crystal, space group, theory, remark, largest clamped Pockels coefficient r [pm/V], largest clamped n³r [pm/V], largest clamped n³r over the permittivity along the field [pm/V]
S1 Se1, P3₂21, "at 0 K, r²SCAN+rVV10", relaxed again to an a axis 7% longer than its try's, 10.40, 144.2, 23.72